Q: What does r2SCAN+rVV10 give for LiBi4S7 [Cm, no. 8]?
A: The unit cell volume (Z = 2) is 571.4 Å³ and the volume per atom is 23.81 Å³.

Task: estimate the r2SCAN meta-GGA result for OsSi2 [C2/m, no. 12].
Answer: unit cell volume 169.7 Å³ and number of atoms in the cell 12

Task: estimate the SOGGA11 result for Zr3Al4 [Immm, no. 71].
Answer: unit cell volume 271.9 Å³ and number of atoms in the cell 14

Task: estimate the PBE+D3(BJ) result for MgLi3 [P63/mmc].
Answer: unit cell volume 148.7 Å³ and number of formula units Z 2

Q: What does DFT (PBE) give for Co3PdTe4 [P2/m, no. 10] (remark: doubtful)?
A: The unit cell volume is 150.0 Å³ and the number of formula units Z is 1.

Task: estimate the r2SCAN meta-GGA result for Mo8Ni [I4/mmm, no. 139].
Answer: unit cell volume 272.9 Å³ and number of atoms in the cell 18

Task: estimate the r2SCAN+rVV10 result for Bi2In3Sb4S12Cl3 [C2/m, no. 12].
Answer: unit cell volume (Z = 2) 1100 Å³

Task: estimate the PBEsol+U result for Zr3SiO8 [P-43m, no. 215].
Answer: unit cell volume 125.3 Å³ and number of formula units Z 1

Task: estimate the DFT-LDA result for Xe [Im-3m, no. 229].
Answer: unit cell volume (2 atoms) 100.9 Å³

Task: estimate the optB86b-vdW result for Ti2Co3NiAl6 [I4mm, no. 107].
Answer: unit cell volume 312.0 Å³ and number of atoms in the cell 24

Task: estimate the r2SCAN meta-GGA result for Ac4FeOS6 [Cm, no. 8].
Answer: unit cell volume (Z = 4) 1199 Å³

Task: estimate the r2SCAN meta-GGA result for BaSrIrO4 [I4mm, no. 107].
Answer: unit cell volume 204.3 Å³ and number of atoms in the cell 14

Q: What does DFT (PBEsol) give for CsLiSe [P4/nmm, no. 129]?
A: The unit cell volume (Z = 2) is 167.6 Å³.

Task: estimate the DFT (PBEsol) result for Cs2ClF [P4/mmm].
Answer: unit cell volume (4 atoms) 140.0 Å³

Task: estimate the DFT-LDA result for TiNbCSi [R3m, no. 160].
Answer: unit cell volume (hexagonal axes) 157.6 Å³, number of atoms in the cell 12 and volume per atom 13.13 Å³

Q: What does HSE06+D3 give for Bi2SiS5 [P-1, no. 2]?
A: The unit cell volume is 363.2 Å³ and the number of atoms in the cell is 16.

Task: estimate the PET-OMAD-S (machine-learned potential) result for Cs5NaSe3 [P-62m, no. 189].
Answer: unit cell volume (Z = 1) 394.3 Å³ and volume per atom 43.82 Å³

Q: What does BEEF-vdW give for CaYSi2 [Amm2, no. 38]?
A: The unit cell volume (8 atoms) is 179.2 Å³.

Task: estimate the r2SCAN meta-GGA result for AgCuHgSnTe4 [I-4, no. 82].
Answer: unit cell volume 512.6 Å³ and number of formula units Z 2

Q: What does PET-OMat-S+D3(BJ) (machine-learned potential) give for ScInS3 [P2_1/m, no. 11]?
A: The unit cell volume (10 atoms) is 235.2 Å³ and the volume per atom is 23.52 Å³.

Q: What does DFT (PBEsol) give for Pt6Al8Si [R-3, no. 148]?
A: The unit cell volume (hexagonal axes) is 708.6 Å³, the number of atoms in the cell is 45 and the volume per atom is 15.75 Å³.

Q: What does DFT (PBEsol) give for NaBe4P3 [R-3m, no. 166]?
A: The unit cell volume (hexagonal axes) is 339.6 Å³ and the number of atoms in the cell is 24.

Q: What does r2SCAN+rVV10 give for Rb2Yb2BiP [P4mm, no. 99]?
A: The unit cell volume is 217.9 Å³ and the number of atoms in the cell is 6.

Task: estimate the r2SCAN meta-GGA result for Fe4RhPt4B [P1, no. 1].
Answer: unit cell volume (10 atoms) 133.6 Å³ and volume per atom 13.36 Å³

Task: estimate the HSE06 hybrid DFT result for Ba2SrCaSeS3 [Pm, no. 6].
Answer: unit cell volume 238.4 Å³, number of formula units Z 1 and volume per atom 29.80 Å³

Q: What does DFT (PBE) give for Nb6CN2 [P312, no. 149]?
A: The unit cell volume (Z = 1) is 125.0 Å³.

Task: estimate the SevenNet-0 (machine-learned potential) result for Sr2LaTaO6 [Pmm2, no. 25].
Answer: unit cell volume (10 atoms) 178.8 Å³

Q: What does rigid-ion Morse (force field) give for SnGeSi6O16 [Fmmm, no. 69]?
A: The unit cell volume is 854.8 Å³, the number of formula units Z is 4 and the volume per atom is 8.904 Å³.

Task: estimate the vdW-DF3-opt2 result for Cs2HgGeCl6 [Fm-3m, no. 225].
Answer: unit cell volume 1174 Å³ and number of atoms in the cell 40

Task: estimate the WC result for BaPbH6 [R-3m, no. 166].
Answer: unit cell volume (hexagonal axes, 24 atoms) 313.7 Å³ and volume per atom 13.07 Å³

Q: What does GFN1-xTB (tight binding) give for Al5P2As2Sb [I-4m2, no. 119]?
A: The unit cell volume is 443.6 Å³ and the number of formula units Z is 2.

Q: What does r2SCAN+D3(BJ) give for InGaS3 [Cmc21]?
A: The unit cell volume is 444.6 Å³ and the number of atoms in the cell is 20.